Computed values

1. non-crystalline Sn0.6In0.2W0.2O2.1: r2SCAN+rVV10 (remark: a learned potential made the glass) high-frequency relative permittivity (ε_∞) 4.28, relative permittivity ε_r (static) 15.9
2. trigonal Sr3Ta2TiO9 in P-3m1, #164: PBEsol+D3(BJ)-ATM wavenumber of the lowest-lying optical phonon at the Brillouin zone centre (negative if imaginary) 92.63 cm^-1
3. monoclinic InNpBr4 in C2/c, #15: r2SCAN+U electric field gradient (EFG) V_zz at indium nuclei -1.76 ×10²¹ V/m², EFG asymmetry (In) 0.36, In quadrupolar coupling constant C_Q (absolute value) 32.8 MHz, highest nuclear quadrupole resonance frequency of indium 5.41 MHz
4. orthorhombic La2IrAg in Pnma, #62: r²SCAN 4d-projected electron count per Ag site in the occupied bands 9.8, mean energy of the filled silver 4d states measured from the Fermi level -4.96 eV
5. Mo3Se4 in R-3: r²SCAN imaginary part of the interband dielectric function at 0.5 eV 35, imaginary part of the interband dielectric function at 0.75 eV 15, imaginary part of the interband dielectric function at 1 eV 7.7, imaginary part of the interband dielectric function at 1.25 eV 5.7, imaginary part of the interband dielectric function at 1.5 eV 4.1, imaginary part of the interband dielectric function at 2 eV 13
6. trigonal SrSiTeO6 in P312, #149: r²SCAN 2p-projected electron count per O site in the occupied bands 5.1, occupied O 2p band centre relative to the VBM -2.04 eV
7. HgSnF6 in R-3: r²SCAN heat of formation -2.30 eV per atom
8. Y2TiVO6 in P21/c, at 300 K: r2SCAN+U lattice contribution to the thermal conductivity 5.5 W/(m K), lattice thermal conductivity κ_l in the absence of isotopic disorder 5.5 W/(m K), lattice thermal conductivity at a crystallite size of 100 nm 3.6 W/(m K), lattice thermal diffusivity (D_lat) 2.0 mm²/s, ρc_v 2.82 MJ/(m³ K), mode-heat-capacity-weighted average anharmonic linewidth as a percentage of frequency 2.2
9. rhombohedral SnSbSe3 in R3m, #160: r2SCAN+rVV10 shear modulus G 12.0 GPa, elastic modulus 32.8 GPa, Poisson ratio 0.36, density 6.01 g cm⁻³, hydrostatic bulk modulus 36.3 GPa, Ranganathan–Ostoja-Starzewski anisotropy index 1.7
10. trigonal YCuSeS in P3m1, #156: HSE heat of formation -1.54 eV per atom
11. Ga0.75In0.25As/AlSb0.4375As0.5625 interface on a (001) InP substrate: HSE06 with spin–orbit coupling conduction-band edge of AlSb0.4375As0.5625 above that of Ga0.75In0.25As 0.762 eV, valence-band edge of Ga0.75In0.25As above that of AlSb0.4375As0.5625 0.182 eV, computed band gap of Ga0.75In0.25As 0.609 eV, computed band gap of AlSb0.4375As0.5625 1.55 eV
12. rhombohedral Sc4IrNi2Zn in R-3m, #166, -1.5% uniaxial strain along [1-100]: GGA-PBEsol computed bandgap energy 0.00 eV
13. monoclinic BaCa(BO3)F in Cm, #8: r²SCAN shear modulus G 24.3 GPa, elastic modulus 66.0 GPa, Poisson ratio 0.36, density 4.13 g cm⁻³, hydrostatic bulk modulus 77.7 GPa, Ranganathan–Ostoja-Starzewski anisotropy index 3.0
14. triclinic Ni2Pd13 in P-1, #2: r²SCAN maximum local magnetic moment 1.26 μ_B, net magnetization 0.36 T, Fermi-level spin polarization magnitude 72 %, energy by which FM order is favored over the best competing order 68 meV per magnetic atom
15. rhombohedral Sc4CoCu2Al in R-3m, #166: r²SCAN relative change in magnetic moment per unit volumetric strain, (dM/M)/(dV/V) 2.83, hydrostatic bulk modulus 88.4 GPa
16. monoclinic K4CuAgSb2 in C2/m, #12: r2SCAN+rVV10 pressure derivative of the band gap -3.1 meV/GPa, computed volumetric deformation potential of the energy gap 0.06 eV, computed volume deformation potential of the minimum direct band gap 0.34 eV, hydrostatic bulk modulus 20.8 GPa